Computed values

sillenite-type Bi12TiO20 by DFT-r2SCAN → electron effective mass 0.72 m_e
monoclinic NpH2Br8 in C2/m, No. 12 by r2SCAN+rVV10 → electron effective mass 5.60 m_e
orthorhombic CaEu4F10 in Immm, No. 71 by DFT-r2SCAN → electron effective mass 0.53 m_e
monoclinic In3Al3P5As in Cm, No. 8 by DFT-r2SCAN → electron effective mass 0.29 m_e
Y4Ti2Nb2O15 in Imm2 by DFT-r2SCAN → electron effective mass 4.20 m_e
triclinic Er2Te5O13 in P-1, No. 2 by r2SCAN+rVV10 → electron effective mass 1.30 m_e
monoclinic CaAu2GeS2Se2 in C2, No. 5 by DFT (LDA) → electron effective mass 0.30 m_e
trigonal RbNaGeF6 in P312, No. 149 by DFT-r2SCAN → electron effective mass 0.65 m_e
monoclinic MgCs2SiTeSe3 in Cm, No. 8 by DFT-r2SCAN → electron effective mass 0.68 m_e
monoclinic K3Ce2AcS6 in C2/m, No. 12 by r2SCAN+rVV10 → electron effective mass 8.60 m_e
monoclinic SrTiF5 in C2/c, No. 15 by r2SCAN+U → electron effective mass 41.00 m_e
monoclinic Mg3PuZr2N6 in C2/m, No. 12 by DFT-r2SCAN → electron effective mass 2.40 m_e